Ta2Nb in Fmmm, orthorhombic by DFT-r2SCAN -> crystal density 13.95 g/cc, formation energy ΔE_cp relative to the most competing phases 7 meV atom⁻¹, E_coh 7.45 eV per atom, DOS at E_F 1.29 per eV per atom
Cs2Zr3O7 in P-1, triclinic by r2SCAN+rVV10 -> crystal density 4.83 g/cc, formation energy ΔE_cp relative to the most competing phases 43 meV atom⁻¹, E_coh 6.51 eV per atom
AgCrS2 in R3m, rhombohedral by r2SCAN+rVV10 -> crystal density 5.15 g/cc, formation energy ΔE_cp relative to the most competing phases -30 meV atom⁻¹, E_coh 4.00 eV per atom
LiRe6Ni6B6 in R-3m, no spin by DFT-r2SCAN -> crystal density 11.48 g/cc, E_coh 5.92 eV per atom, DOS at E_F 0.534 per eV per atom
2H-LiNbS2 by r2SCAN+rVV10 -> crystal density 4.34 g/cc, formation energy ΔE_cp relative to the most competing phases -66 meV atom⁻¹, E_coh 5.16 eV per atom
ThNCl in P4/nmm by r2SCAN+D4 -> crystal density 8.06 g/cc, formation energy ΔE_cp relative to the most competing phases -323 meV atom⁻¹
Ba2CdWO6 in I4/m by DFT-r2SCAN -> crystal density 7.58 g/cc, formation energy ΔE_cp relative to the most competing phases -32 meV atom⁻¹, E_coh 5.66 eV per atom
Ra2SrTeO6 in Fm-3m, cubic by DFT-r2SCAN -> crystal density 7.71 g/cc, formation energy ΔE_cp relative to the most competing phases -84 meV atom⁻¹, E_coh 4.92 eV per atom
FeCr2Se4 in C2/m, monoclinic by DFT-r2SCAN -> crystal density 5.81 g/cc, formation energy ΔE_cp relative to the most competing phases 23 meV atom⁻¹, E_coh 3.80 eV per atom; vs measured: density = 5.71 g/cm³ (monoclinic, NiAs-related, X-ray)
LiGaBr4 in P21/c, monoclinic by r2SCAN+rVV10 -> crystal density 3.93 g/cc, formation energy ΔE_cp relative to the most competing phases -36 meV atom⁻¹, E_coh 2.99 eV per atom
Ra2CuAsF2 in P63/mmc, hexagonal by DFT-PBEsol -> crystal density 7.42 g/cc
Co2C in Pnnm by DFT-r2SCAN -> crystal density 7.98 g/cc, formation energy ΔE_cp relative to the most competing phases 251 meV atom⁻¹, E_coh 5.44 eV per atom, DOS at E_F 0.46 per eV per atom; vs measured: density = 7.651 g/cm³ (X-ray)
wurtzite LiF in P63mc, hexagonal by DFT (LDA) -> crystal density 2.335 g/cc, average distance from each atom to its closest neighbor 1.817 Å, a-axis length 3.029 Å, c-axis length 4.644 Å, min. NN distance for Li 1.817 Å; vs measured: LiF (cubic, Fm-3m): density = 2.64 g/cm³ (298 K)
NaAl3Ti2O9 in P-3 by DFT-r2SCAN -> crystal density 3.86 g/cc, E_coh 6.27 eV per atom
KFe2AsS2 in Cmcm, orthorhombic by DFT-r2SCAN -> crystal density 3.40 g/cc, formation energy ΔE_cp relative to the most competing phases 53 meV atom⁻¹, E_coh 3.85 eV per atom
SrRh2Ge2 in I4/mmm, tetragonal by DFT-r2SCAN -> crystal density 7.64 g/cc, E_coh 4.94 eV per atom, DOS at E_F 0.27 per eV per atom